DFT results

- α-Zn3(PO4)2 (C2/c), at 600 K: r²SCAN median mean free path (MFP) of heat-conducting phonons 6.4 nm, median group velocity of heat-carrying phonons 2.1 km s⁻¹, median heat-carrier lifetime 2.8 ps
- cubic AgK2Sb3O9 (Pn-3, no. 201), Ba substitutional on K (Ba_K): DD-RSH-CAM E(1+/0) - E_VBM 4.85 eV, donor ionization energy (1+/0) 0.05 eV
- orthorhombic Al2Te5 (Cmc2_1, no. 36): HSE06 calculated minimum vertical band gap 1.740 eV
- H-type La2Si2O7 (P-1, no. 2): HSE06 calculated E_g (direct) 6.80 eV, crystal density 5.05 g/cm^3, formation energy with respect to competing phases 8 meV/atom [experimental value: La2Si2O7 (monoclinic, P21/c): density = 4.85 g/cm³]